DFT results

| compound | symmetry | method | result |
|---|---|---|---|
| Ba5Co4MnO14 | P2_1, No. 4 | r2SCAN+U | nearest neighbours (Co–O) 1.74 Å; nearest neighbours (Mn–O) 1.87 Å; nearest neighbours (Ba–O) 2.64 Å |
| corundum-type Tm2S3 | - | DFT-r2SCAN | nearest neighbours (Tm–S) 2.66 Å |
| KPdIrO6 | P312, No. 149 | DFT-r2SCAN | nearest neighbours (Ir–O) 1.90 Å; nearest neighbours (Pd–O) 1.98 Å; nearest neighbours (K–O) 2.73 Å |
| perovskite SrCrO3 | - | DFT-r2SCAN | nearest neighbours (Cr–O) 1.91 Å; nearest neighbours (Sr–O) 2.69 Å |